crystal & space group & functional & remark & result \\
\hline
glassy B2O3-SiO2 (36.1 mol% B2O3, balance SiO2) & - & r2SCAN+rVV10 & a learned potential made the glass & mass per unit volume 2.037 g/cm³; Young's modulus (Y) 37.220 GPa; average number of nearest neighbors per cation 3.464; mean bond distance 1.503 Å; E_form -2.747 eV per atom \\
HfO6W2 & Pnma & DFT-r2SCAN & - & crystal density 9.90 g/cm³; energy above the convex hull of competing phases 118 meV atom⁻¹; cohesive energy 6.92 eV per atom \\
Mn4TaTi & F-43m & DFT-r2SCAN & - & crystal density 9.14 g/cm³; cohesive energy 4.33 eV per atom; density of states at the Fermi level 0.88 per eV per atom \\
GaTeY2 & R-3m & DFT-r2SCAN & - & crystal density 5.637 g/cm³; mean nearest-neighbour (NN) spacing 2.994 Å; unit-cell parameter a 4.117 Å; unit-cell edge length c 22.59 Å; ⟨d⟩ from the Y site to its 6 NNs 3.034 Å \\